Simulation summary

crystal, symmetry, theory, valence-band separation Ev1 − Ev2 [eV]
RbHgICl2, Pmmn, r2SCAN+rVV10, 0.17